{"formula": "amorphous H40Si30N20O10 at 2.102 g/cm³", "xc": "r2SCAN+rVV10", "remark": "a learned potential made the glass; this method failed its lab check; its conductivities tend to be low", "AF thermal conductivity at 300 K [W/(m K)]": 0.603, "thermal diffusivity (300 K) [mm²/s]": 0.328}